Computed values

We ran r2SCAN+rVV10 on BaSbSe2F (No. 14) (remark: doubtful: it includes the strain energy of another functional's geometry) and found that its energy of formation is -1.9 eV/atom.
When DyCu2Si2 (No. 139) is calculated with r²SCAN, the elastic constant (C11) is 228 GPa, the elastic constant (C12) is 58.8 GPa, the elastic constant (C13) is 88.2 GPa, the elastic constant (C33) is 220 GPa, the elastic constant (C44) is 96.4 GPa and the elastic constant (C66) is 69.8 GPa.
We ran BLYP on rocksalt cesium hydride and found that its isotropic shear modulus is 6.31 GPa, its isotropic Young's modulus is 15.1 GPa, its isotropic Poisson's ratio is 0.192, its elastic constant C11 is 17.0 GPa, its elastic constant C12 is 3.8 GPa and its elastic constant C13 is 3.8 GPa.
We ran HSE06 on a N substitutional on Se (N_Se) in beta-gallium selenide (No. 194) and found that its transition level above valence band (0/-1) is 0.24 eV and its transition level below conduction band (0/-1) is 1.64 eV.